DFT results

[r²SCAN+rVV10] manganese vanadium telluride (Mn3VTe8) (space group R-3m): log moment slope with log volume = 0.48, hydrostatic bulk modulus = 30.5 GPa
[r²SCAN+U] titanium niobium oxide (Ti5Nb2O14) (space group Cmmm): log moment slope with log volume = 0.63, hydrostatic bulk modulus = 224 GPa
[r²SCAN] TiTe (titanium monotelluride) (space group P6_3/mmc): log moment slope with log volume = 1.58, hydrostatic bulk modulus = 52.6 GPa
[r²SCAN] Sc2VCo5B2 (space group P4/mbm): log moment slope with log volume = 2.43, hydrostatic bulk modulus = 197 GPa
[r²SCAN] Ag2V3SeS6 (space group Amm2): log moment slope with log volume = 5.72, hydrostatic bulk modulus = 64.9 GPa
[r²SCAN] MgMn3C (space group P4mm): log moment slope with log volume = 0.79, hydrostatic bulk modulus = 95.7 GPa
[r²SCAN] Sc2V2Ge2N (space group I4/mmm): log moment slope with log volume = 1.85, hydrostatic bulk modulus = 111 GPa